MgTi2O2(AsO4)2 [P21/c] by r2SCAN with independent particles and HSE06's gap, at long wavelengths → Δn(ω→0) in the IPA 0.155, long-wavelength refractive index (IPA) 1.88
tetragonal Cs$_{2}$SrI$_{2}$Cl$_{2}$ [I4/mmm, tetragonal] by r2SCAN+rVV10 → computed lowest direct bandgap 4.79 eV
tetragonal ScPt$_{5}$Al$_{2}$ [I4/mmm, tetragonal] by r2SCAN → formation enthalpy -1.14 eV per atom
Al2B2N3P [Cm] by PBE → average volume per atom 9.9 Å³ per atom
CsCl-type strontium sulphide by r2SCAN → computed lowest direct bandgap 2.40 eV [experiment: SrS (phase not stated): smallest direct gap = 4.83 eV (2 K, at X)]
NbMoCSi [P3m1] by MACE-MPA-0 (machine-learned potential) → elastic stiffness c44 80.27 GPa, VRH Poisson's ratio 0.358
tetragonal RbAgZn$_{2}$Se$_{3}$ [P4$_{2}$/mmc, tetragonal] by r2SCAN → formation enthalpy -0.76 eV per atom
orthorhombic BaMn$_{2}$BiSb [Cmcm, orthorhombic] by r2SCAN → theoretical density 6.60 g/cm3, ΔE vs. competing phases 2 meV/atom, crystal binding energy relative to isolated atoms 3.31 eV per atom
tetragonal RbN$_{4}$Br [P4/mmm, tetragonal] by r2SCAN+rVV10 → theoretical density 2.39 g/cm3, ΔE vs. competing phases 62 meV/atom, crystal binding energy relative to isolated atoms 4.21 eV per atom
cubic zinc(II) oxide [F$\bar{4}$3m, cubic], -1.2% biaxial strain in the (001) plane by PBEsol → theoretical density 5.740 g/cm3, average nearest-neighbor distance 1.970 Å, shortest Zn–neighbor distance in the first coordination shell 1.970 Å, longest Zn–neighbour distance in the first coordination sphere 1.970 Å, ε$_{⊥}$ (normal to the (001) plane) 1.835 % [experiment: unstrained ZnO (wurtzite, P63mc): density = 5.675 g/cm³ (298 K, X-ray)]
orthorhombic Na$_{2}$Ta$_{2}$O$_{5}$F$_{2}$ [Ima2, orthorhombic] by r2SCAN → average volume per atom 13.3 Å³ per atom
rhombohedral CaB$_{2}$S$_{4}$ [R$\bar{3}$, rhombohedral] by HSE06 → formation enthalpy -0.96 eV per atom